RbPd5TlTe2 (P4/mmm)
functional: r2SCAN meta-GGA
magnetic moment: 0.00 μB/formula unit

Zr3SnO8 (P2)
functional: DFT (PBEsol)
magnetic moment: 0.00 μB/formula unit

SnO2 (tin dioxide) (P3121)
functional: r2SCAN meta-GGA
magnetic moment: 0.00 μB/formula unit

YMn12B6 (R-3m)
functional: DFT (PBE)
remark: another spin order may be lower
magnetic moment: 11.32 μB/formula unit

Sr2MgCr2O7 (P-421m)
functional: r2SCAN meta-GGA
remark: another spin order may be lower
magnetic moment: 4.00 μB/formula unit

CrPt (P4/mmm)
functional: HSE06 hybrid DFT
remark: not the ground state
magnetic moment: 3.17 μB/formula unit

rock-salt HoSe (Fm-3m)
functional: DFT (PBE)
remark: 4f moments left out
magnetic moment: 0.00 μB/formula unit

Ba8Bi15SbO48 (P312)
functional: r2SCAN meta-GGA
magnetic moment: 0.00 μB/formula unit

BaP3 (C2/m)
functional: r2SCAN meta-GGA
magnetic moment: 0.00 μB/formula unit

Li2ZnGeTeS3 (P1)
functional: r2SCAN+rVV10
magnetic moment: 0.00 μB/formula unit

PbInSeI (P21/m)
functional: r2SCAN+rVV10
magnetic moment: 0.00 μB/formula unit

Mo3O6(BO3)2 (Cm)
functional: r2SCAN meta-GGA
magnetic moment: 0.00 μB/formula unit

Y5Te7 (C2/m)
functional: r2SCAN+rVV10
magnetic moment: 0.00 μB/formula unit

CdIn2S4 (Fd-3m)
functional: DFT (PBE)
magnetic moment: 0.00 μB/formula unit

LaAgSiS4 (I-4)
functional: r2SCAN+rVV10
magnetic moment: 0.00 μB/formula unit

TiMo2Ge (Fm-3m)
functional: DFT (PBEsol)
magnetic moment: 0.00 μB/formula unit